Simulation summary

r2SCAN run on Mo2Pd4Pt3 (P-1) finished: unit cell volume = 135.1 Å³, number of atoms in the cell = 9
HSE06 run on NiFe3O6 (Cmmm) finished: volume of the conventional unit cell (Z = 2) = 207.0 Å³, volume per atom = 10.35 Å³
r2SCAN+D4 run on Li5N3Ti (Imm2) finished: volume of the conventional unit cell = 167.6 Å³, number of formula units Z = 2
r2SCAN run on GeIrNa2O6 (P2_1/c) finished: volume of the conventional unit cell = 204.8 Å³, number of atoms in the cell = 20
AM05 run on K2SSb2SeTe2 (P1) finished: unit cell volume = 293.4 Å³, number of formula units Z = 1
PBEsol run on AlGe2Rh2 (P-3m1) finished: unit cell volume (5 atoms) = 77.25 Å³
SevenNet-l3i5 (machine-learned potential) run on In2NP (R3m) finished: cell volume V (hexagonal axes, Z = 3) = 246.5 Å³, volume per atom = 20.54 Å³
PBEsol run on Cs2F6RbSb (I4/m) finished: unit cell volume = 443.8 Å³, number of formula units Z = 2, volume per atom = 22.19 Å³